{"compound": "antifluorite Li2Te", "space_group": "Fm-3m", "method": "r2SCAN, harmonic", "r2SCAN ratio of the top to the bottom of the first phonon gap (1 if gapless)": 2.08, "r2SCAN ZPE [meV atom⁻¹]": 39.8, "r2SCAN vibrational entropy at 298 K [J/(mol K)]": 89.4, "lattice specific heat at 298 K in the harmonic approximation (r2SCAN) [J/(mol K)]": 67.5}
{"compound": "LiBaInSb2", "space_group": "I-4m2", "system": "element: Ba", "method": "r2SCAN+rVV10, harmonic", "r2SCAN ratio of the top to the bottom of the first phonon gap (1 if gapless)": 1.59, "r2SCAN ZPE [meV atom⁻¹]": 24.0, "r2SCAN vibrational entropy at 298 K [J/(mol K)]": 214.5, "centroid of the Ba-projected phonon DOS calculated with r2SCAN [cm-1]": 62, "r²SCAN average force constant of barium [N/m]": 35, "single-axis r.m.s. atomic displacement √⟨u²⟩ of Ba at T = 0 K (r2SCAN meta-GGA) [Å]": 0.047}
{"compound": "trigonal KRhTe2", "space_group": "P-3m1", "system": "element: Te", "method": "r2SCAN+rVV10, harmonic", "r2SCAN ratio of the top to the bottom of the first phonon gap (1 if gapless)": 1.08, "r2SCAN ZPE [meV atom⁻¹]": 24.8, "r2SCAN vibrational entropy at 298 K [J/(mol K)]": 152.4, "centroid of the Te-projected phonon DOS calculated with r2SCAN [cm-1]": 122, "r²SCAN average force constant of tellurium [N/m]": 124, "single-axis r.m.s. atomic displacement √⟨u²⟩ of Te at T = 0 K (r2SCAN meta-GGA) [Å]": 0.0355}
{"compound": "TeO2", "space_group": "P-421m", "method": "r2SCAN+rVV10, harmonic", "r2SCAN ratio of the top to the bottom of the first phonon gap (1 if gapless)": 1.06, "r2SCAN ZPE [meV atom⁻¹]": 60.9, "r2SCAN vibrational entropy at 298 K [J/(mol K)]": 74.1, "observed": "TeO2 (P41212): standard entropy 16.99 cal/(mol K) (298 K)"}
{"compound": "cubic Mg3Sb", "space_group": "Pm-3m", "method": "r2SCAN, harmonic", "r2SCAN ratio of the top to the bottom of the first phonon gap (1 if gapless)": 1, "r2SCAN ZPE [meV atom⁻¹]": 28.2, "r2SCAN vibrational entropy at 298 K [J/(mol K)]": 142.8}
{"compound": "vacancy-ordered double perovskite Cs2I6Sn", "system": "element: Cs", "method": "r2SCAN+rVV10, harmonic", "r2SCAN ratio of the top to the bottom of the first phonon gap (1 if gapless)": 1.16, "r2SCAN ZPE [meV atom⁻¹]": 12.9, "r2SCAN vibrational entropy at 298 K [J/(mol K)]": 511.2, "centroid of the Cs-projected phonon DOS calculated with r2SCAN [cm-1]": 43, "r²SCAN average force constant of cesium [N/m]": 15, "single-axis r.m.s. atomic displacement √⟨u²⟩ of Cs at T = 0 K (r2SCAN meta-GGA) [Å]": 0.0564}
{"compound": "rhombohedral Ca2O6SbSc", "space_group": "R3", "method": "r2SCAN, harmonic", "r2SCAN ratio of the top to the bottom of the first phonon gap (1 if gapless)": 1.08, "r2SCAN ZPE [meV atom⁻¹]": 64.5, "r2SCAN vibrational entropy at 298 K [J/(mol K)]": 194}
{"compound": "AlB2-type Al2Th", "method": "r2SCAN, harmonic", "r2SCAN ratio of the top to the bottom of the first phonon gap (1 if gapless)": 1.36, "r2SCAN ZPE [meV atom⁻¹]": 37.9, "r2SCAN vibrational entropy at 298 K [J/(mol K)]": 92.4}
{"compound": "orthorhombic ordered Ba0.5Sr0.5Br2", "space_group": "Pmc2_1", "system": "element: Sr", "method": "r2SCAN+rVV10, harmonic", "r2SCAN ratio of the top to the bottom of the first phonon gap (1 if gapless)": 1, "r2SCAN ZPE [meV atom⁻¹]": 17.3, "r2SCAN vibrational entropy at 298 K [J/(mol K)]": 141.9, "centroid of the Sr-projected phonon DOS calculated with r2SCAN [cm-1]": 94, "r²SCAN average force constant of strontium [N/m]": 54, "single-axis r.m.s. atomic displacement √⟨u²⟩ of Sr at T = 0 K (r2SCAN meta-GGA) [Å]": 0.0515}
{"compound": "cubic Ni3Sb4Th3", "space_group": "I-43d", "system": "element: Sb", "method": "r2SCAN+rVV10, harmonic", "r2SCAN ratio of the top to the bottom of the first phonon gap (1 if gapless)": 1.04, "r2SCAN ZPE [meV atom⁻¹]": 24.3, "r2SCAN vibrational entropy at 298 K [J/(mol K)]": 383, "centroid of the Sb-projected phonon DOS calculated with r2SCAN [cm-1]": 136, "r²SCAN average force constant of antimony [N/m]": 142, "single-axis r.m.s. atomic displacement √⟨u²⟩ of Sb at T = 0 K (r2SCAN meta-GGA) [Å]": 0.0335}
{"compound": "orthorhombic O4PbS", "space_group": "Cmcm", "system": "element: Pb", "method": "r2SCAN, harmonic", "r2SCAN ratio of the top to the bottom of the first phonon gap (1 if gapless)": 1.78, "r2SCAN ZPE [meV atom⁻¹]": 81.3, "r2SCAN vibrational entropy at 298 K [J/(mol K)]": 150.6, "centroid of the Pb-projected phonon DOS calculated with r2SCAN [cm-1]": 70, "r²SCAN average force constant of lead [N/m]": 81, "observed": "O4PbS (anglesite, Pnma): standard entropy 148.5 J/(mol K) (298.15 K)"}
{"compound": "tetragonal GaGeRe", "space_group": "I4mm", "method": "r2SCAN, harmonic", "r2SCAN ratio of the top to the bottom of the first phonon gap (1 if gapless)": 1, "maximum phonon wavenumber at the r2SCAN level [cm-1]": 285, "min ω_opt(Γ) (r2SCAN, < 0 if imaginary) [cm-1]": 162, "lattice specific heat at 298 K in the harmonic approximation (r2SCAN) [J/(mol K)]": 70.2, "centroid of the Ge-projected phonon DOS calculated with r2SCAN [cm-1]": 199, "single-axis r.m.s. atomic displacement √⟨u²⟩ of Ge at T = 298 K (r2SCAN meta-GGA) [Å]": 0.06}
{"compound": "KAcPo2", "space_group": "P-3m1", "system": "element: K", "method": "r2SCAN+rVV10, harmonic", "r2SCAN ratio of the top to the bottom of the first phonon gap (1 if gapless)": 1, "r2SCAN ZPE [meV atom⁻¹]": 13.9, "r2SCAN vibrational entropy at 298 K [J/(mol K)]": 210.4, "lattice specific heat at 298 K in the harmonic approximation (r2SCAN) [J/(mol K)]": 98.4, "centroid of the K-projected phonon DOS calculated with r2SCAN [cm-1]": 97, "single-axis r.m.s. atomic displacement √⟨u²⟩ of K at T = 298 K (r2SCAN with van der Waals correction) [Å]": 0.164}
{"compound": "Na2Be2AsP", "space_group": "P-6m2", "method": "r2SCAN, harmonic", "r2SCAN ratio of the top to the bottom of the first phonon gap (1 if gapless)": 1.31, "r2SCAN ZPE [meV atom⁻¹]": 53.1, "r2SCAN vibrational entropy at 298 K [J/(mol K)]": 147.6}
{"compound": "SrNiSi3", "space_group": "I4mm", "system": "element: Ni", "method": "r2SCAN, harmonic", "r2SCAN ratio of the top to the bottom of the first phonon gap (1 if gapless)": 1.05, "r2SCAN ZPE [meV atom⁻¹]": 40.9, "r2SCAN vibrational entropy at 298 K [J/(mol K)]": 133.0, "centroid of the Ni-projected phonon DOS calculated with r2SCAN [cm-1]": 200, "r²SCAN average force constant of nickel [N/m]": 153, "single-axis r.m.s. atomic displacement √⟨u²⟩ of Ni at T = 0 K (r2SCAN meta-GGA) [Å]": 0.0405}
{"compound": "monoclinic Na2O11Ti5", "space_group": "C2/m", "system": "element: Na", "method": "r2SCAN, harmonic", "r2SCAN ratio of the top to the bottom of the first phonon gap (1 if gapless)": 1, "r2SCAN ZPE [meV atom⁻¹]": 67.8, "r2SCAN vibrational entropy at 298 K [J/(mol K)]": 349, "centroid of the Na-projected phonon DOS calculated with r2SCAN [cm-1]": 123, "r²SCAN average force constant of sodium [N/m]": 25}
{"compound": "tetragonal B2C2Th", "space_group": "P4/mbm", "method": "r2SCAN, harmonic", "r2SCAN ratio of the top to the bottom of the first phonon gap (1 if gapless)": 1.1, "r2SCAN ZPE [meV atom⁻¹]": 102.5, "r2SCAN vibrational entropy at 298 K [J/(mol K)]": 73.0}
{"compound": "orthorhombic CsP2PdRb", "space_group": "Cmcm", "system": "element: Rb", "method": "r2SCAN+rVV10, harmonic", "r2SCAN ratio of the top to the bottom of the first phonon gap (1 if gapless)": 1.44, "r2SCAN ZPE [meV atom⁻¹]": 27.4, "r2SCAN vibrational entropy at 298 K [J/(mol K)]": 208.5, "centroid of the Rb-projected phonon DOS calculated with r2SCAN [cm-1]": 68, "r²SCAN average force constant of rubidium [N/m]": 26, "single-axis r.m.s. atomic displacement √⟨u²⟩ of Rb at T = 0 K (r2SCAN meta-GGA) [Å]": 0.0571}
{"compound": "Ba2CaBr6", "space_group": "P-62m", "method": "r2SCAN+rVV10, harmonic", "r2SCAN ratio of the top to the bottom of the first phonon gap (1 if gapless)": 1, "r2SCAN ZPE [meV atom⁻¹]": 18.1, "r2SCAN vibrational entropy at 298 K [J/(mol K)]": 414.9, "lattice specific heat at 298 K in the harmonic approximation (r2SCAN) [J/(mol K)]": 219.6}
{"compound": "KBS2", "space_group": "C2/c", "method": "r2SCAN+rVV10, harmonic", "r2SCAN ratio of the top to the bottom of the first phonon gap (1 if gapless)": 1.02, "r2SCAN ZPE [meV atom⁻¹]": 55.2, "r2SCAN vibrational entropy at 298 K [J/(mol K)]": 107.2}
{"compound": "rhombohedral Cs2K2P2Zn", "space_group": "R-3m", "system": "element: K", "method": "r2SCAN+rVV10, harmonic", "r2SCAN ratio of the top to the bottom of the first phonon gap (1 if gapless)": 1.92, "r2SCAN ZPE [meV atom⁻¹]": 21.7, "r2SCAN vibrational entropy at 298 K [J/(mol K)]": 324.1, "centroid of the K-projected phonon DOS calculated with r2SCAN [cm-1]": 92, "r²SCAN average force constant of potassium [N/m]": 22, "single-axis r.m.s. atomic displacement √⟨u²⟩ of K at T = 0 K (r2SCAN meta-GGA) [Å]": 0.0736}
{"compound": "velikite (Cu2HgS4Sn)", "system": "element: Cu", "method": "r2SCAN, harmonic", "r2SCAN ratio of the top to the bottom of the first phonon gap (1 if gapless)": 1.54, "r2SCAN ZPE [meV atom⁻¹]": 33.1, "r2SCAN vibrational entropy at 298 K [J/(mol K)]": 284.8, "centroid of the Cu-projected phonon DOS calculated with r2SCAN [cm-1]": 109, "r²SCAN average force constant of copper [N/m]": 55, "single-axis r.m.s. atomic displacement √⟨u²⟩ of Cu at T = 0 K (r2SCAN meta-GGA) [Å]": 0.055}
{"compound": "orthorhombic As3LiO12Sn2", "space_group": "Cmm2", "system": "element: Sn", "method": "r2SCAN+rVV10, harmonic", "r2SCAN ratio of the top to the bottom of the first phonon gap (1 if gapless)": 1, "r2SCAN ZPE [meV atom⁻¹]": 78.8, "r2SCAN vibrational entropy at 298 K [J/(mol K)]": 277, "centroid of the Sn-projected phonon DOS calculated with r2SCAN [cm-1]": 221, "r²SCAN average force constant of tin [N/m]": 469, "single-axis r.m.s. atomic displacement √⟨u²⟩ of Sn at T = 0 K (r2SCAN meta-GGA) [Å]": 0.0289}
{"compound": "cubic Au2InSn3", "space_group": "Pn-3m", "method": "r2SCAN, harmonic", "r2SCAN ratio of the top to the bottom of the first phonon gap (1 if gapless)": 1, "r2SCAN ZPE [meV atom⁻¹]": 15.9, "r2SCAN vibrational entropy at 298 K [J/(mol K)]": 301.8}